According to PBEsol, tetragonal CoHgZr₄ (I422, No. 97) has a unit-cell volume of 235.4 Å³, a number of formula units Z of 2 and a volume per atom of 19.61 Å³.
At the r²SCAN+U+rVV10 level, tetragonal NbO₅V (P4/n, No. 85) shows a unit-cell volume (14 atoms) of 178.8 Å³ and a volume per atom of 12.77 Å³.
At the r²SCAN level, monoclinic CdHgO₂ (C2/m, No. 12) shows a unit-cell volume of 127.8 Å³, a number of formula units Z of 2 and a volume per atom of 15.97 Å³.
According to MACE-MPA-0 (machine-learned potential), D1a MoNi₄ has a unit-cell volume of 117.7 Å³, a number of atoms in the cell of 10 and a volume per atom of 11.77 Å³.
At the r²SCAN level, CdAl2Te2Se2 (C2) shows a unit-cell volume (14 atoms) of 414.0 Å³.
At the MACE-MPA-0 (machine-learned potential) level, orthorhombic Mg₂SnO₄ (magnesium orthostannate) (Cmc2₁, No. 36) shows a unit-cell volume (28 atoms) of 310.0 Å³ and a volume per atom of 11.07 Å³.
At the r²SCAN level, cubic CoCrF₆K (F4̄3m, No. 216) shows a unit-cell volume (Z = 4) of 489.6 Å³ and a volume per atom of 13.60 Å³.
According to r²SCAN, orthorhombic Hf₂In₅Mg (Pbam, No. 55) has a unit-cell volume (16 atoms) of 345.8 Å³.
At the SevenNet-0+D3(BJ) (machine-learned potential) level, monoclinic Bi₂Sb₂SeTe₅ (C2/m, No. 12) shows a unit-cell volume of 633.1 Å³ and a number of formula units Z of 2.
According to MACE-MPA-0+D3(BJ) (machine-learned potential), In2AlGaO6 (R3) has a unit-cell volume (hexagonal axes, 30 atoms) of 343.4 Å³ and a volume per atom of 11.45 Å³.
According to PBE, monoclinic Cr₂Mo₃SnV₄ (Cm, No. 8) has a unit-cell volume (Z = 2) of 288.6 Å³.
At the PBEsol level, rhombohedral N₅Nb₄Ta (R3̄m, No. 166) shows a unit-cell volume (hexagonal axes) of 315.0 Å³, a number of formula units Z of 3 and a volume per atom of 10.50 Å³.
According to r²SCAN+SOC, tetragonal Al₃CuPt₂ (P4/mmm, No. 123) has a unit-cell volume (6 atoms) of 83.59 Å³.
According to PBEsol, monoclinic AgNiO₂ (silver nickel oxide) (C2/c, No. 15) has a unit-cell volume (16 atoms) of 179.0 Å³ and a volume per atom of 11.19 Å³.
At the r²SCAN level, trigonal Ca₃Si₈Sr (P3̄m1, No. 164) shows a unit-cell volume of 263.2 Å³ and a number of atoms in the cell of 12.
At the r²SCAN level, antipolar orthorhombic hafnium dioxide shows a unit-cell volume (24 atoms) of 265.2 Å³.